Calculations on La7Rh6 [P63/m] with r2SCAN meta-GGA yield a unit-cell volume (Z = 2) of 695.8 Å³. Calculations on Mg2TaO3 [P-3m1] with MS1 yield a volume of the conventional unit cell (Z = 1) of 58.44 Å³. With r2SCAN meta-GGA, we obtain for Ge2SiO6 [P42/mnm, no. 136] a volume of the unit cell of 158.0 Å³ and a number of formula units Z of 2. With MACE-MPA-0 (machine-learned potential), we obtain for IrCo2 [P-3m1] a conventional cell volume of 37.34 Å³ and a number of formula units Z of 1. With MACE-MPA-0 (machine-learned potential), we obtain for AlCu [R-3m, no. 166] a volume of the conventional unit cell (hexagonal axes) of 166.9 Å³ and a number of atoms in the cell of 12. With CHGNet 0.3.0 (machine-learned potential), we obtain for wurtzite lithium fluoride a volume of the unit cell of 42.41 Å³, a number of formula units Z of 2 and a volume per atom of 10.60 Å³. With SevenNet-0 (machine-learned potential), we obtain for WC-type ZrSe a conventional cell volume (Z = 1) of 40.90 Å³. Calculations on Bi2Pd [C2/m] with r²SCAN+D3(BJ)-ATM yield a volume of the conventional unit cell of 147.6 Å³ and a number of formula units Z of 2. Calculations on B20 NiSi [P213] with r2SCAN meta-GGA yield a unit cell volume of 89.01 Å³ and a number of formula units Z of 4. Calculations on Mo2Cr2CN3 [P-3m1, no. 164] with MACE-MPA-0 (machine-learned potential) yield a unit cell volume (Z = 2) of 149.1 Å³. With PET-OMAD-S+D3(BJ) (machine-learned potential), we obtain for HgZnS2 [P3m1] a volume of the unit cell of 343.1 Å³ and a number of formula units Z of 4. Calculations on Ta2S [C2/m, no. 12] with r2SCAN meta-GGA yield a unit cell volume (24 atoms) of 417.4 Å³. With GGA-PBEsol, we obtain for CsCuCl2 [P4/nmm, no. 129] a cell volume V of 210.5 Å³ and a number of atoms in the cell of 8. Calculations on Ru2CuAl3 [P4/nmm, no. 129] with GGA-PBEsol yield a cell volume of 156.6 Å³, a number of atoms in the cell of 12 and a volume per atom of 13.05 Å³. Calculations on Ca5Cl2Br8 [P4/n] with PET-OMAD-S (machine-learned potential) yield a unit-cell volume (30 atoms) of 795.7 Å³. Calculations on Al6As5Sb [P3m1, no. 156] with GFN1-xTB (tight binding) yield a volume of the conventional unit cell of 267.0 Å³ and a number of atoms in the cell of 12. Calculations on Bi2InSbSe6 [Pm, no. 6] with r2SCAN meta-GGA yield a volume of the conventional unit cell of 296.9 Å³, a number of formula units Z of 1 and a volume per atom of 29.69 Å³. With rVV10, we obtain for In2BiSbSe4Te2 [Cm, no. 8] a cell volume of 598.5 Å³, a number of formula units Z of 2 and a volume per atom of 29.92 Å³. Calculations on PbSn3S4 [R-3m, no. 166] with r2SCAN meta-GGA yield a unit-cell volume (hexagonal axes, 24 atoms) of 596.8 Å³. With rVV10, we obtain for Re2SSe3 [P-3m1] a volume of the unit cell of 240.9 Å³ and a number of formula units Z of 2. With GFN1-xTB (tight binding), we obtain for VRh7 [Fm-3m, no. 225] a unit cell volume of 426.1 Å³ and a number of formula units Z of 4. With SevenNet-0 (machine-learned potential), we obtain for LaRuSi2 [Cmcm, no. 63] a conventional cell volume (16 atoms) of 306.5 Å³. With GGA-PBEsol, we obtain for CsKGaCl5 [Imm2, no. 44] a cell volume (Z = 2) of 500.1 Å³. With SOGGA, we obtain for ZrV2CN2 [Imm2, no. 44] a unit cell volume (12 atoms) of 117.4 Å³ and a volume per atom of 9.786 Å³. Calculations on TiAgAl [Imma] with r2SCAN meta-GGA yield a cell volume V (12 atoms) of 201.1 Å³ and a volume per atom of 16.76 Å³. Calculations on CoPt3Si8 [Cmmm, no. 65] with GGA-PBE yield a unit cell volume (24 atoms) of 369.5 Å³ and a volume per atom of 15.39 Å³. With DFT-LDA, we obtain for antimony selenoiodide (SbSeI) [P63mc, no. 186] a volume of the unit cell (6 atoms) of 183.0 Å³. With optB86b-vdW, we obtain for Hf2TaMn3 [R-3m, no. 166] a cell volume (hexagonal axes) of 274.9 Å³ and a number of atoms in the cell of 18. With r²SCAN+rVV10, we obtain for KVTeO6 [Pnma, no. 62] a cell volume of 493.9 Å³, a number of atoms in the cell of 36 and a volume per atom of 13.72 Å³. With HSE06 hybrid DFT, we obtain for NbCo [P4/mmm] a unit cell volume of 27.28 Å³ and a number of atoms in the cell of 2. With vdW-DF-cx, we obtain for magnesium tetrafluoroborate (Mg(BF4)2) [P-3m1, no. 164] a cell volume of 133.8 Å³ and a number of atoms in the cell of 11. Calculations on CdSn2O2I2 [C2/m] with DFT-LDA yield a unit cell volume (14 atoms) of 321.2 Å³.